Q: What does r²SCAN give for NbNi$_4$Zn (space group F-43m, no. 216)?
A: The reflectivity for light of wavelength 450 nm is 61 %, the reflectivity for light of wavelength 550 nm is 57 %, the reflectivity for light of wavelength 633 nm is 55 % and the reflectivity for light of wavelength 650 nm is 57 %.

Q: What does r²SCAN give for SrMnPF (space group P4/nmm) (at 600 K)?
A: The single-grain lattice thermal conductivity κ$_l$ (a axis, 100 nm grain) is 3.6 W/m·K, the intragranular κ$_{lat}$ along the b axis (grain size 100 nm) is 3.6 W/m·K and the c-axis lattice thermal conductivity of a single 100 nm grain is 1.6 W/m·K.

Task: estimate the r²SCAN result for ScZr$_2$TiBi$_2$ (space group I4mm, no. 107).
Answer: elastic constant C$_{11}$ 85.1 GPa, elastic constant C$_{12}$ 60.8 GPa, elastic constant C$_{13}$ 56.7 GPa, elastic constant C$_{33}$ 150 GPa, elastic constant C$_{44}$ 19.2 GPa and elastic constant C$_{66}$ 54.9 GPa

Q: What does r2SCAN+U+rVV10 give for Ni(NO3)2·4H2O (space group P-1)?
A: The electron effective mass is 5.50 m0.

Task: estimate the r²SCAN result for Ru$_2$FeGa (space group Fm-3m, no. 225).
Answer: C$_{abs}$/V of a small sphere in water (400–700 nm) 9.6 μm²/μm³ and C$_{abs}$/V of a small sphere in water (700–1350 nm) 3.4 μm²/μm³

Q: What does r2SCAN+rVV10 give for WSe$_2$ (space group P6$_3$mc, no. 186) (evaluated at temperature T = 300 K)?
A: The heat-carrier mean free path (median) is 170 nm, the median v$_g$ (heat carriers) is 2.6 km s⁻¹ and the median lifetime of heat-carrying phonons is 49 ps.

Task: estimate the r2SCAN+rVV10 result for non-crystalline aluminum hafnium oxynitride (Hf/(Al+Hf) = 0.3, N/(N+O) = 0.32) (remark: a learned potential made the glass).
Answer: vibrational specific heat (harmonic, T = 100 K) 0.143 J g⁻¹ K⁻¹, vibrational specific heat (harmonic, T = 150 K) 0.234 J g⁻¹ K⁻¹, vibrational specific heat (harmonic, T = 200 K) 0.315 J g⁻¹ K⁻¹, vibrational specific heat (harmonic, T = 250 K) 0.381 J g⁻¹ K⁻¹, vibrational specific heat (harmonic, T = 300 K) 0.432 J g⁻¹ K⁻¹ and vibrational specific heat (harmonic, T = 400 K) 0.502 J g⁻¹ K⁻¹

Task: estimate the r²SCAN result for TmCoIn$_5$ (space group P4/mmm, no. 123).
Answer: Tm c-axis RMS displacement at 298 K 0.084 Å, root mean square atomic displacement (Tm, ⊥ c, 298 K) 0.080 Å, Co c-axis RMS displacement at 298 K 0.097 Å, root mean square atomic displacement (Co, ⊥ c, 298 K) 0.081 Å, In c-axis RMS displacement at 298 K 0.090 Å and root mean square atomic displacement (In, ⊥ c, 298 K) 0.094 Å